According to r2SCAN meta-GGA, orthopyroxene ScLiGe2O6 has a unit cell volume (80 atoms) of 944.8 Å³ and a volume per atom of 11.81 Å³.